Computed values

Br4 Mn1 Rb2 [No. 69], +1% axial strain in the [001] direction / PBEsol+DMFT / largest long-lived d-shell local moment in the paramagnetic state 4.854 μB / largest equal-time local magnetic moment of any d shell 4.868 μB
Au1 Ca1 Ga1 Zn2 [No. 107], same cell size and shape as SrAuZn₂Ga / DFT-HSE06 / calculated band-gap energy 0.00 eV
ZrNF [P21/c] / DFT-r2SCAN / calculated smallest valence-to-conduction band separation at the same k-point 3.00 eV
Co1 Cs1 S3 Yb1 [No. 63], calculated at 300 K / r2SCAN+rVV10 / κL along a 4.1 W m⁻¹ K⁻¹ / lattice thermal conductivity along the b axis 0.96 W m⁻¹ K⁻¹ / κL along c 2.0 W m⁻¹ K⁻¹
C₁₃H₂₀Cl₂N₂Ru [No. 9] / r2SCAN+rVV10 / E above hull 188 meV per atom / cohesive energy of the solid 4.50 eV per atom / crystallographic density Dx 1.75 g/cm^3
Re1 S3 Se1 V1 [No. 156], same cell size and shape as WReS₃Se / vdW-DF2 / total magnetic moment per atom 0.23 Bohr magnetons per atom
orthorhombic GdFeO₃ / DFT-r2SCAN / magnetic ordering temperature in the mean-field approximation 835 K / Curie-Weiss temperature θCW -296 K / energy width of the spin-wave spectrum 96 meV; vs experiment: Curie-Weiss temperature = -4.3 K
Au1 Cu1 In4 [No. 123] / DFT-PBEsol / frequency of the lowest Γ-point optical mode (negative values denote imaginary frequencies) 66.84 cm-1
Ta3 V1 W2 [No. 123] / WC / calculated band-gap energy 0.00 eV
Ga1 Ge1 Mn1 [No. 129], sheared by +2.25% between the [110] and [001] axes / DFT-HSE06 / calculated band-gap energy 0.00 eV
O16 Ti3 V5 [No. 8] / r2SCAN+U / μ_0M_s 0.22 T
Mg6 Sr2 Zn3 [No. 189] / DFT-r2SCAN / unscreened free-carrier plasma energy ħω_p 4.77 eV / unscreened plasma energy (minimum over polarisation directions) 4.08 eV / lowest plasmon energy 9.93 eV / −ε1/ε2 at 633 nm 2.4 / fraction of incident sunlight absorbed by an opaque specimen 21 % / daylight transmittance of a 10 nm film 45 %
Ag12 In3 Mg1 [No. 123] / DFT-r2SCAN / mean interband ε″ (800–2500 nm) 24
Cu1 Se2 Zn1 [No. 8] / DFT-r2SCAN / daylight transmittance of a 10 nm film 89 % / energy width ΔE of the hyperbolic window 0.00 eV / mean interband ε″ (800–2500 nm) 12
Hf1 Pd6 Ti1 [No. 123] / DFT-r2SCAN / principal component of the electric field gradient at the hafnium site -0.39 ×10²¹ V/m² / asymmetry parameter η of the Hf EFG tensor 0.00 / magnitude of the Hf quadrupole coupling constant 31.9 MHz / maximum hafnium nuclear quadrupole resonance (NQR) frequency 6.84 MHz / principal component of the electric field gradient at the titanium site 1.30 ×10²¹ V/m² / asymmetry parameter η of the Ti EFG tensor 0.00
Al1 Cu14 Sn1 [No. 38] / vdW-DF2 / D(E) averaged from about 0.4 eV below to about 0.4 eV above EF 0.292 states/eV per atom
Fm-3m Pt(100) on P4/mmm MnGa(001) / r2SCAN+rVV10 / ideal work of separation (W_sep) 6.12 J/m² / closest atomic contact across the interface 2.66 angstrom
Na2 O11 Ta4 [No. 167] / DFT-r2SCAN / Ta 5d orbital occupancy per atom 2.3 / mean energy of the filled tantalum 5d states measured from the valence band edge -3.65 eV / O 2p orbital occupancy per atom 4.9 / mean energy of the filled oxygen 2p states measured from the valence band edge -2.22 eV
AgCu₂PS₄(010)/CuSbS₂(001) heterointerface / r2SCAN+rVV10 with HSE06 band edges / band offset VBM(AgCu₂PS₄) − VBM(CuSbS₂) -0.0776 eV / band offset CBM(AgCu₂PS₄) − CBM(CuSbS₂) 0.777 eV
Fe1 Mg3 Pt4 [No. 123] / DFT-r2SCAN / largest spin magnetic moment in an atom-centered sphere 3.43 μB
Cr1 Cu1 Ga2 Ir2 Ti2 [No. 115] / SevenNet-l3i5 (machine-learned potential) / C44 75.15 GPa / Hill-averaged Poisson ratio 0.426 / longitudinal sound velocity vl (polycrystalline) 4.584 km/s / transverse acoustic velocity vT in polycrystalline form 1.643 km/s / ΘD (elastic) 230.4 K
HfTa [Pm-3m], -1.5% biaxial strain in the (001) plane / DFT-PBEsol / frequency of the lowest Γ-point optical mode (negative values denote imaginary frequencies) 141.1 cm-1
CsNiPO4·6H2O [F-43m] / r2SCAN+U / first-neighbor distance r(H–O) 0.99 angstrom / first-neighbor distance r(P–O) 1.55 angstrom / first-neighbor distance r(Ni–O) 2.05 angstrom / first-neighbor distance r(Cs–O) 3.56 angstrom
Ir1 Sn1 V1 [No. 216] / DFT-r2SCAN (remark: signs depend on the cell's orientation) / lattice contribution to the linear electro-optic coefficient r41 -0.76 pm/V
C2 Ga1 Ge1 Nb4 [No. 187] / r2SCAN with the coupling to phonons / Sommerfeld constant from r2SCAN with any spin-orbit coupling correction included 8.84 mJ/(mol K²)
Ba2Ni2Al [C2/c] / DFT-r2SCAN / unscreened free-carrier plasma energy ħω_p 2.52 eV / unscreened plasma energy (minimum over polarisation directions) 1.74 eV / lowest plasmon energy 8.80 eV / −ε1/ε2 at 633 nm 0.21 / fraction of incident sunlight absorbed by an opaque specimen 44 % / daylight transmittance of a 10 nm film 32 %
Ni2 Sn3 Sr3 [No. 12] / DFT-r2SCAN / D(EF) with spin-orbit interaction 0.56 per eV per atom
GaAlO3 [Pna21], Mg on Ga's site, site 4a at 0.18 0.84 0.19 / DD-RSH-CAM (remark: further charges may be stable) / transition level ε(0/-) measured from the VBM 2.47 eV / transition level ε(0/-) measured down from the CBM 4.53 eV
Ag1 Al1 Zr1 [No. 63] / r2SCAN+SOC / D(E) averaged from about 0.2 eV below to about 0.2 eV above EF 0.435 states/eV per atom
Mn2Ir9Zn [P4/mmm] / DFT-r2SCAN / worst-axis ρ0λ 10.8 ×10⁻¹⁶ Ω m²
K5Br4F [I4/mmm] / r2SCAN+rVV10 / calculated smallest valence-to-conduction band separation at the same k-point 4.63 eV
Th3P4-type Hf₃N₄, Nb substitutional on Hf / r2SCAN with HSE06 band edges / number of unpaired spins in charge state +1 0.00 / number of unpaired spins in charge state 0 1